PBEsol gives ZrCuGa [Pnma] a cell volume V (Z = 4) of 191.8 Å³.
PBEsol predicts that monoclinic CuBiO₃ [P2₁/c, monoclinic] has a cell volume V of 268.7 Å³ and a number of formula units Z of 4.
r2SCAN predicts that tetragonal Mg₂Pt [I4/mcm, tetragonal] has a cell volume V of 223.7 Å³, a number of formula units Z of 4 and a volume per atom of 18.64 Å³.
r2SCAN gives ZrTiSi4 [Amm2] a cell volume V (12 atoms) of 185.8 Å³.